First-principles data

r2SCAN predicts that the CoSi2/diamond(001) interface has a specific interface energy γ_i of 2.94 J/m².
r2SCAN predicts that the ScB2/ZnS(110) interface has a specific interface energy γ_i of 0.55 J/m².
r2SCAN gives the ScSi/4H-SiC(000-1) interface a specific interface energy γ_i of 1.97 J/m².
r2SCAN predicts that the NiZn/ZnTe(001) interface has a specific interface energy γ_i of 0.95 J/m².